| formula | space group | theory | E above hull [meV atom⁻¹] | atomisation energy per atom [eV per atom] | mass density [g/cm^3] | spin-orbit-corrected formation energy per atom [eV per atom] |
|---|---|---|---|---|---|---|
| CsTlSiF6 | P312 | r2SCAN | 65 | 4.50 | 4.28 | -3.064 |